r²SCAN+rVV10 predicts that RbNaThBr<sub>6</sub> (No. 163) has a mean Bader charge (Rb) of 0.86 e, a mean Bader charge (Na) of 0.88 e, a mean Bader charge (Th) of 2.47 e and a mean Bader charge (Br) of -0.70 e.
DFT (r2SCAN) gives LaPtH<sub>5</sub> (No. 15) a mean Bader charge (La) of 1.93 e, a mean Bader charge (Pt) of -0.35 e and a mean Bader charge (H) of -0.32 e.
DFT (r2SCAN) predicts that Sr<sub>3</sub>Cu<sub>2</sub>In<sub>7</sub> (No. 166) has a mean Bader charge (Sr) of 1.31 e, a mean Bader charge (Cu) of -0.41 e and a mean Bader charge (In) of -0.44 e.
DFT (r2SCAN) gives V<sub>4</sub>GeSiC<sub>2</sub> (No. 187) a mean Bader charge (V) of 1.26 e, a mean Bader charge (Ge) of -0.78 e, a mean Bader charge (Si) of -0.78 e and a mean Bader charge (C) of -1.74 e.
DFT (r2SCAN) predicts that TiIr<sub>3</sub>B<sub>4</sub> (No. 176) has a mean Bader charge (Ti) of 1.65 e, a mean Bader charge (Ir) of -0.68 e and a mean Bader charge (B) of 0.10 e.
DFT (r2SCAN) predicts that La<sub>2</sub>Pd<sub>4</sub>As<sub>3</sub>P (No. 115) has a mean Bader charge (La) of 1.65 e, a mean Bader charge (Pd) of -0.40 e, a mean Bader charge (As) of -0.41 e and a mean Bader charge (P) of -0.48 e.
DFT (r2SCAN) predicts that Y3Cu8Al3 (Immm) has a mean Bader charge (Y) of 1.70 e, a mean Bader charge (Cu) of -0.95 e and a mean Bader charge (Al) of 0.84 e.
DFT (r2SCAN) predicts that CaCoAuP (No. 129) has a mean Bader charge (Ca) of 1.43 e, a mean Bader charge (Co) of 0.07 e, a mean Bader charge (Au) of -0.53 e and a mean Bader charge (P) of -0.96 e.